Simulation summary

RbK2Ag3Bi2 in R-3m, element: Rb; r²SCAN, harmonic; ratio of the lowest phonon gap's upper edge to its lower (1 if there is no gap) by r2SCAN 1.16; zero-point energy by r2SCAN 14.8 meV per atom; vibrational entropy at 298 K by r2SCAN 418.4 J/(mol K); mean frequency of Rb's vibrations by r2SCAN 56 cm⁻¹; mean force constant of Rb by r2SCAN 17 N/m; root-mean-square displacement of Rb along one axis at 0 K by r2SCAN 0.0619 Å
In2AsN in P-4m2, #115; DFT (PBEsol); mean linear thermal expansion coefficient at 300 K 4.874 10⁻⁶/K; mean Grüneisen parameter at 300 K 0.686; heat capacity at constant pressure at 300 K 90.12 J/(mol K); entropy at 298.15 K 131.04 J/(mol K)
Ac4Pb3 intermetallic in I-43d, #220; PBEsol, quasi-harmonic to first order, at constant pressure, with the electrons' part, if any; heat capacity at constant pressure at 300 K by PBEsol 177.1 J/(mol K)
calcite-type ScBO3 in R-3c; PET-OMAD-S (machine-learned potential); lowest optical phonon at the zone centre (negative if imaginary) 185.8 cm⁻¹; mean linear thermal expansion coefficient at 300 K 6.067 10⁻⁶/K; mean Grüneisen parameter at 300 K 1.091; heat capacity at constant pressure at 300 K 80.75 J/(mol K); entropy at 298.15 K 70.60 J/(mol K); vs expt.: linear thermal expansion coefficient = 9.72 10⁻⁶/K (calcite type, along c, 298 K)